Calculated properties

| crystal | symmetry | theory | result |
|---|---|---|---|
| Ti7N8 | Fm-3m | r2SCAN | volume of the conventional unit cell 593.4 Å³; number of atoms in the cell 60 |
| AsIn<sub>2</sub>P | No. 156 | PBE | volume of the unit cell (4 atoms) 112.0 Å³; volume per atom 28.00 Å³ |
| Se<sub>2</sub>TeTi | No. 6 | rev-vdW-DF2 | unit cell volume 184.4 Å³; number of atoms in the cell 8; volume per atom 23.05 Å³ |
| In3GaP4 | P-43m | PET-MAD-S 1.6 (machine-learned potential) | unit-cell volume 194.0 Å³; number of formula units Z 1; volume per atom 24.25 Å³ |
| 2H-SnS2 | P-3m1 | LDA | unit cell volume 65.42 Å³; number of atoms in the cell 3 |
| CsHSe | No. 2 | WC | unit cell volume (Z = 2) 194.3 Å³ |
| Cl<sub>2</sub>SeZn<sub>2</sub> | No. 115 | r2SCAN+rVV10 | unit-cell volume 461.4 Å³; number of formula units Z 4 |
| α-quartz SiO2 | P3221 | PW91 | volume of the unit cell (9 atoms) 120.6 Å³ |
| KHf4N5 | R-3m | r2SCAN | volume of the conventional unit cell (hexagonal axes) 387.9 Å³; number of atoms in the cell 30 |
| Mg<sub>4</sub>SnTe<sub>5</sub> | No. 44 | PET-OMat-S (machine-learned potential) | volume of the conventional unit cell 733.8 Å³; number of atoms in the cell 20; volume per atom 36.69 Å³ |
| O<sub>5</sub>Ta<sub>2</sub>Zn | No. 38 | r2SCAN | unit cell volume (160 atoms) 2221 Å³ |
| NdPt2 | Fd-3m | B3LYP | unit cell volume 488.2 Å³; number of atoms in the cell 24 |
| Se<sub>3</sub>TeW<sub>2</sub> | No. 11 | PET-OMat-S+D3(BJ) (machine-learned potential) | unit cell volume 255.6 Å³; number of formula units Z 2 |
| pyrochlore O<sub>7</sub>Sn<sub>2</sub>Ta<sub>2</sub> | - | HSEsol | unit cell volume (88 atoms) 1173 Å³ |
| Al<sub>2</sub>As<sub>3</sub>Ga | No. 44 | GFN1-xTB (tight binding) | conventional cell volume (Z = 2) 269.3 Å³ |
| Ag<sub>6</sub>BiPS<sub>6</sub> | No. 146 | PET-OMAD-S (machine-learned potential) | conventional cell volume (hexagonal axes) 882.5 Å³; number of formula units Z 3; volume per atom 21.01 Å³ |
| F<sub>7</sub>OSbSe | No. 2 | r2SCAN+D4 | unit cell volume (Z = 2) 346.8 Å³ |
| Hg8Cd7TiO16 | C2/m | HSE06 | cell volume (64 atoms) 1030 Å³; volume per atom 16.09 Å³ |
| Sc4Al3N7 | R3m | PBEsol | volume of the unit cell (hexagonal axes) 417.3 Å³; number of formula units Z 3; volume per atom 9.936 Å³ |
| As<sub>3</sub>Ca<sub>3</sub>Ga | No. 64 | r2SCAN+rVV10 | cell volume V (Z = 8) 1392 Å³ |
| BeTe<sub>2</sub>Zn | No. 122 | HSE06 | unit cell volume (16 atoms) 406.9 Å³ |
| BiMg<sub>2</sub>O<sub>6</sub>V | No. 63 | r2SCAN | volume of the conventional unit cell 530.4 Å³; number of atoms in the cell 40 |
| GeO<sub>14</sub>Ti<sub>3</sub>Y<sub>4</sub> | No. 166 | r2SCAN | unit cell volume (hexagonal axes) 761.6 Å³; number of atoms in the cell 66 |
| KLiNb2O6 | R3 | PBEsol | cell volume V (hexagonal axes) 448.4 Å³; number of formula units Z 3 |